| Formula | Space group | Case | Theory | 600 K Seebeck coefficient when doped to 1e+18 carriers per cubic centimeter [μV K⁻¹] | 600 K Seebeck coefficient when doped to 1e+19 carriers per cubic centimeter [μV K⁻¹] | 600 K Seebeck coefficient when doped to 1e+20 carriers per cubic centimeter [μV K⁻¹] | 600 K Seebeck coefficient when doped to 1e+21 carriers per cubic centimeter [μV K⁻¹] |
|---|---|---|---|---|---|---|---|
| Ti2In2O7 | C2/m | electrons as charge carriers | r²SCAN + SOC | -761 | -563 | -365 | -172 |
| TiHfO4 | I41md | electrons as charge carriers | r²SCAN + SOC | -849 | -651 | -452 | -255 |